First-principles data

At the r²SCAN level, RhIrGe2 (P2_1/m, #11) shows a C_abs/V of a small sphere in water (400–700 nm) of 12 μm²/μm³ and a C_abs/V of a small sphere in water (700–1350 nm) of 5.9 μm²/μm³. At the r²SCAN level, Ti2CoRh (Fm-3m, #225) shows a C_abs/V of a small sphere in water (400–700 nm) of 8.9 μm²/μm³ and a C_abs/V of a small sphere in water (700–1350 nm) of 6.3 μm²/μm³. According to r²SCAN, Ca12PdZn6 (Im-3, #204) has a C_abs/V of a small sphere in water (400–700 nm) of 48 μm²/μm³ and a C_abs/V of a small sphere in water (700–1350 nm) of 4.9 μm²/μm³. According to r²SCAN, TaPdAu4 (C2/m, #12) has a C_abs/V of a small sphere in water (400–700 nm) of 12 μm²/μm³ and a C_abs/V of a small sphere in water (700–1350 nm) of 4.9 μm²/μm³.